First-principles data

Crystal	Space group	Case	Theory	Spectral weight on magnetic ions normalised to the total at the poorer edge of the DMFT energy gap, assigned 0 if there is no gap or a broad band sets it [%]
Na5Lu3Fe2O10	C2/m, No. 12	double counting: following, kelvin: 600	PBEsol+DMFT at 600 K	38
Na2Ti2Bi2O	I4/mmm, No. 139	-	PBEsol+DMFT at 600 K with a fixed double counting	0.0
titanium trichloride	Pm-3m, No. 221	double counting: following, kelvin: 600	PBEsol+DMFT at 600 K	0.0